HSE06 + SOC run on Bi₂O₂S (space group I4/mmm, no. 139) finished: thermopower S (undoped, T = 900 K) = -294 μV/K
HSE06 + SOC run on chalcopyrite AgInTe₂ finished: intrinsic Seebeck coefficient along the a axis at 600 K = -447 μV/K, intrinsic Seebeck coefficient along the a axis at 900 K = -289 μV/K, intrinsic S_cc(600 K) = -438 μV/K, intrinsic S_cc(900 K) = -285 μV/K
r2SCAN + SOC run on AuRhS₂ (space group R3̄m, no. 166) (remark: The undoped crystal's own electrons and holes change the coefficient by 10 μV/K or more up to 10¹⁸ per cm³ at 600 K and up to 10¹⁹ at 900 K, and the second set's often at heavier doping and lower temperature too. Those values, of which some even have their sign reversed, hang on the gap, and on giving electrons and holes the same relaxation time. r2SCAN usually makes a gap too narrow. HSE06 gives these bands a gap of 1.53 eV) finished: thermopower S (undoped, T = 600 K) = -428 μV/K, thermopower S (undoped, T = 900 K) = -292 μV/K
r2SCAN + SOC run on Hg2CdSe3 (space group Cc) (remark: The undoped crystal's own electrons and holes change the coefficient by 10 μV/K or more up to 10¹⁹ per cm³ at 300 K, up to 10²⁰ at 600 K and up to 10²⁰ at 900 K, and the second set's often at heavier doping and lower temperature too. Those values, of which some even have their sign reversed, hang on the gap, and on giving electrons and holes the same relaxation time. r2SCAN can close a real gap) finished: Seebeck coefficient α without doping (third most conductive axis, T = 300 K) = -72 μV/K, Seebeck coefficient α without doping (third most conductive axis, T = 600 K) = -66 μV/K, Seebeck coefficient α without doping (third most conductive axis, T = 900 K) = -59 μV/K
HSE06 + SOC run on Nb2O3 (space group R-3) (remark: The electrons are so heavy that they may hop rather than move in bands, which the calculation assumes) finished: thermopower S (undoped, T = 300 K) = 551 μV/K, thermopower S (undoped, T = 600 K) = 327 μV/K, thermopower S (undoped, T = 900 K) = 228 μV/K
HSE06 + SOC run on SrMgSn (space group Pnma, no. 62) finished: intrinsic S_cc(300 K) = -20 μV/K, intrinsic S_cc(600 K) = -31 μV/K, intrinsic S_cc(900 K) = -26 μV/K
r2SCAN + SOC run on HfSe3 (space group P21/m) (remark: The undoped crystal's own electrons and holes change the coefficient by 10 μV/K or more up to 10¹⁹ per cm³ at 600 K and up to 10²⁰ at 900 K, and the second set's often at heavier doping and lower temperature too. Those values, of which some even have their sign reversed, hang on the gap, and on giving electrons and holes the same relaxation time. r2SCAN usually makes a gap too narrow. HSE06 gives these bands a gap of 0.79 eV) finished: Seebeck coefficient along the maximum-conductivity direction at zero doping and T = 300 K = -775 μV/K, Seebeck coefficient along the maximum-conductivity direction at zero doping and T = 600 K = -507 μV/K, Seebeck coefficient along the maximum-conductivity direction at zero doping and T = 900 K = -410 μV/K, thermoelectric power of the undoped crystal along its second-best conducting axis at 300 K = 820 μV/K, thermoelectric power of the undoped crystal along its second-best conducting axis at 600 K = 486 μV/K, thermoelectric power of the undoped crystal along its second-best conducting axis at 900 K = 381 μV/K
HSE06 + SOC run on HfSiSe (space group P4/nmm, no. 129) finished: thermopower S (undoped, T = 300 K) = -3 μV/K
HSE06 + SOC run on NaBaBi (space group P6̄2m, no. 189) finished: thermopower S (undoped, T = 300 K) = -467 μV/K, thermopower S (undoped, T = 600 K) = -298 μV/K, thermopower S (undoped, T = 900 K) = -226 μV/K
HSE06 + SOC run on BaPt2P3 (space group P21/c) finished: Seebeck coefficient along the maximum-conductivity direction at zero doping and T = 300 K = 310 μV/K, Seebeck coefficient along the maximum-conductivity direction at zero doping and T = 600 K = 137 μV/K, Seebeck coefficient along the maximum-conductivity direction at zero doping and T = 900 K = 68 μV/K, thermoelectric power of the undoped crystal along its second-best conducting axis at 300 K = 252 μV/K, thermoelectric power of the undoped crystal along its second-best conducting axis at 600 K = 201 μV/K, thermoelectric power of the undoped crystal along its second-best conducting axis at 900 K = 129 μV/K
r2SCAN + SOC run on ordered BiTe₀.₅S₂.₅ (space group Cmcm, no. 63) (remark: The undoped crystal's own electrons and holes change the coefficient by 10 μV/K or more up to 10¹⁹ per cm³ at 600 K and up to 10²⁰ at 900 K, and the second set's often at heavier doping and lower temperature too. Those values, of which some even have their sign reversed, hang on the gap, and on giving electrons and holes the same relaxation time. r2SCAN usually makes a gap too narrow. HSE06 gives these bands a gap of 0.59 eV) finished: intrinsic S_cc(300 K) = -372 μV/K, intrinsic S_cc(600 K) = -211 μV/K, intrinsic S_cc(900 K) = -124 μV/K
HSE06 + SOC run on ZnSiAsP (space group Cc, no. 9) finished: Seebeck coefficient along the maximum-conductivity direction at zero doping and T = 900 K = -88 μV/K, thermoelectric power of the undoped crystal along its second-best conducting axis at 900 K = -232 μV/K, Seebeck coefficient α without doping (third most conductive axis, T = 900 K) = -172 μV/K
r2SCAN + SOC run on wurtzite BP (space group P63mc) finished: thermopower S (undoped, T = 600 K) = -157 μV/K, thermopower S (undoped, T = 900 K) = -152 μV/K
HSE06 + SOC run on Mg2Sn2As3P (space group C2) finished: thermopower S (undoped, T = 900 K) = -522 μV/K
HSE06 + SOC run on PdSe₆Br₂ (space group P1̄, no. 2) finished: Seebeck coefficient along the maximum-conductivity direction at zero doping and T = 900 K = -706 μV/K, thermoelectric power of the undoped crystal along its second-best conducting axis at 900 K = 103 μV/K, Seebeck coefficient α without doping (third most conductive axis, T = 900 K) = 650 μV/K
HSE06 + SOC run on AgTeSe₃ (space group C2/m, no. 12) finished: thermopower S (undoped, T = 300 K) = -140 μV/K, thermopower S (undoped, T = 600 K) = -106 μV/K, thermopower S (undoped, T = 900 K) = -92 μV/K
HSE06 + SOC run on Ge3Te2Se (space group P-3m1) finished: thermopower S (undoped, T = 300 K) = 285 μV/K, thermopower S (undoped, T = 600 K) = 159 μV/K
r2SCAN + SOC run on MnAlSi (space group Pnma, no. 62) (remark: The undoped crystal's own electrons and holes change the coefficient by 10 μV/K or more up to 10¹⁸ per cm³ at 600 K and up to 10¹⁹ at 900 K, and the second set's often at heavier doping and lower temperature too. Those values, of which some even have their sign reversed, hang on the gap, and on giving electrons and holes the same relaxation time) finished: thermopower S (undoped, T = 600 K) = -58 μV/K, thermopower S (undoped, T = 900 K) = -94 μV/K
r2SCAN + SOC run on Ag₄(SO₄)Te (space group P2₁3, no. 198) (remark: The undoped crystal's own electrons and holes change the coefficient by 10 μV/K or more up to 10¹⁸ per cm³ at 900 K, and the second set's often at heavier doping and lower temperature too. Those values hang on the gap, and on giving electrons and holes the same relaxation time. r2SCAN usually makes a gap too narrow. HSE06 gives these bands a gap of 1.73 eV; The holes are so heavy that they may hop rather than move in bands, which the calculation assumes) finished: thermopower S (undoped, T = 900 K) = -632 μV/K
r2SCAN + SOC run on YbZn₂As₂ (space group P3̄m1, no. 164) (remark: The undoped crystal's own electrons and holes change the coefficient by 10 μV/K or more up to 10²¹ per cm³ at 300 K, up to 10²¹ at 600 K and up to 10²¹ at 900 K, and the second set's often at heavier doping and lower temperature too. Those values, of which some even have their sign reversed, hang on the overlap, and on giving electrons and holes the same relaxation time. r2SCAN can close a real gap. HSE06 gives these bands a gap of 0.55 eV; The holes are so heavy that they may hop rather than move in bands, which the calculation assumes) finished: thermopower S (undoped, T = 300 K) = -50 μV/K, thermopower S (undoped, T = 600 K) = -73 μV/K, thermopower S (undoped, T = 900 K) = -82 μV/K
HSE06 + SOC run on orthorhombic RuB₂ finished: intrinsic S_cc(300 K) = -4 μV/K, intrinsic S_cc(600 K) = -9 μV/K, intrinsic S_cc(900 K) = -15 μV/K
r2SCAN + SOC run on Zr₃Ni₄Sb₂As₂ (space group I4̄2m, no. 121) (remark: The undoped crystal's own electrons and holes change the coefficient by 10 μV/K or more up to 10¹⁸ per cm³ at 600 K and up to 10²⁰ at 900 K, and the second set's often at heavier doping and lower temperature too. Those values, of which some even have their sign reversed, hang on the gap, and on giving electrons and holes the same relaxation time. r2SCAN usually makes a gap too narrow. HSE06 gives these bands a gap of 0.75 eV) finished: intrinsic Seebeck coefficient along the a axis at 300 K = -473 μV/K, intrinsic Seebeck coefficient along the a axis at 600 K = -167 μV/K, intrinsic Seebeck coefficient along the a axis at 900 K = -157 μV/K, intrinsic S_cc(300 K) = 36 μV/K, intrinsic S_cc(600 K) = -171 μV/K, intrinsic S_cc(900 K) = -219 μV/K
r2SCAN + SOC run on Zn2Sn2Sb3As (space group C2) (remark: The undoped crystal's own electrons and holes change the coefficient by 10 μV/K or more up to 10¹⁸ per cm³ at 300 K, up to 10¹⁹ at 600 K and up to 10²⁰ at 900 K, and the second set's often at heavier doping and lower temperature too. Those values, of which some even have their sign reversed, hang on the gap, and on giving electrons and holes the same relaxation time. r2SCAN usually makes a gap too narrow. HSE06 gives these bands a gap of 0.35 eV) finished: Seebeck coefficient along the maximum-conductivity direction at zero doping and T = 600 K = -66 μV/K, Seebeck coefficient along the maximum-conductivity direction at zero doping and T = 900 K = -63 μV/K, thermoelectric power of the undoped crystal along its second-best conducting axis at 600 K = -99 μV/K, thermoelectric power of the undoped crystal along its second-best conducting axis at 900 K = -83 μV/K
r2SCAN + SOC run on monoclinic As₂Se₃ (space group P2₁/c, no. 14) finished: thermopower S (undoped, T = 900 K) = -3 μV/K